DFT results

According to r2SCAN meta-GGA, Hf2O6PbSr (Imm2, No. 44) has an energy of formation of -3.20 eV per atom.
According to r2SCAN+rVV10, MoNb4S10 (R3m, No. 160) has an energy of formation of -1.16 eV per atom.
At the r2SCAN+D3(BJ) level, AsCd2I (I-42d, No. 122) (remark: doubtful: it includes the strain energy of another functional's geometry) shows an energy of formation of -0.44 eV per atom.
According to RPBE, antifluorite potassium oxide has an energy of formation of -0.88 eV per atom. Experiment gives it a formation enthalpy of -86.4 kcal/mol (anti-fluorite, 298 K).
At the r2SCAN+U level, Cs2O7Pu2Sr (Aem2, No. 39) shows an energy of formation of -2.82 eV per atom.
At the r2SCAN meta-GGA level, Cm3CoAl3Ge2 (P-62m) shows an energy of formation of -0.64 eV per atom.
According to r2SCAN meta-GGA, Li5Pd4Pt (P4/m, No. 83) has an energy of formation of -0.41 eV per atom.
According to r2SCAN+rVV10, Ag4BaTe3 (P4/mmm, No. 123) has an energy of formation of -0.56 eV per atom.
At the r2SCAN+rVV10 level, ordered In0.5Ga0.5Bi (I-42d, No. 122) shows an energy of formation of -0.01 eV per atom.
At the r2SCAN meta-GGA level, palladium(II) fluoride (P3121, No. 152) shows an energy of formation of -1.33 eV per atom. In the lab, PdF2 (phase not stated) shows a formation enthalpy of -468.6 kJ/mol (298.15 K).
According to r2SCAN meta-GGA, BaPt2Si2 (C2/c, No. 15) has an energy of formation of -1.04 eV per atom.
At the HSE06 hybrid DFT level, Co3Cs4F10 (Cmce, No. 64) shows an energy of formation of -2.69 eV per atom.
At the r2SCAN+U level, NiO3SrZn (Pmmm, No. 47) shows an energy of formation of -1.95 eV per atom.
According to r2SCAN meta-GGA, Ir2MgSiSr (P4/nmm, No. 129) has an energy of formation of -0.71 eV per atom.
According to MS1, TiCoCu4 (F-43m) (remark: doubtful: it includes the strain energy of another functional's geometry) has an energy of formation of -0.07 eV per atom.
According to r2SCAN meta-GGA, Al2NpO9Sr3 (P-3m1, No. 164) has an energy of formation of -3.26 eV per atom.
At the PET-MAD-S 1.6+D3(BJ) (machine-learned potential) level, RbAgF2 (R-3m) shows an energy of formation of -1.98 eV per atom.
At the r2SCAN meta-GGA level, Co6Pt2Si (Cmcm, No. 63) shows an energy of formation of -0.13 eV per atom.
According to r2SCAN meta-GGA, MgNY3 (Imma, No. 74) has an energy of formation of -0.83 eV per atom.
At the r2SCAN+SOC level, C2Zr3 (P-3m1, No. 164) shows an energy of formation of -0.90 eV per atom.
At the r2SCAN meta-GGA level, Mn4Nb7Pd2 (C2/m, No. 12) shows an energy of formation of -0.10 eV per atom.
According to r2SCAN+rVV10, NbRuTe6W (Pmn21, No. 31) has an energy of formation of -0.30 eV per atom.
At the r2SCAN meta-GGA level, Ce2NaO12P3 (Cc, No. 9) shows an energy of formation of -2.90 eV per atom.
At the r2SCAN+rVV10 level, MgN5Ti4 (Immm, No. 71) shows an energy of formation of -1.88 eV per atom.
At the optB86b-vdW level, chalcopyrite ZnSnAs2 (I-42d) shows an energy of formation of -0.17 eV per atom. In experiments on it, the formation enthalpy is -58.6 kJ/mol.
According to r2SCAN meta-GGA, A15 GeMo3 has an energy of formation of -0.16 eV per atom. When it is measured, the formation enthalpy is -21 kJ/mol.
According to r2SCAN+rVV10, HgRb2Te2 (Ibam, No. 72) has an energy of formation of -0.90 eV per atom.
According to r2SCAN+rVV10, BaO3Sn2 (C2/c, No. 15) (remark: doubtful: it includes the strain energy of another functional's geometry) has an energy of formation of -2.07 eV per atom.
According to r2SCAN meta-GGA, CaIn6Sc (P4/mmm, No. 123) has an energy of formation of -0.40 eV per atom.
At the GGA-PBEsol level, Ga2LaNi4Y (P-6m2, No. 187) shows an energy of formation of -0.53 eV per atom.
At the r2SCAN meta-GGA level, Ag2H3I3Si4Zn (P-1, No. 2) shows an energy of formation of -0.12 eV per atom.
According to DFT-LDA, CaLaPTe (R3m, No. 160) (remark: doubtful: it includes the strain energy of another functional's geometry) has an energy of formation of -1.58 eV per atom.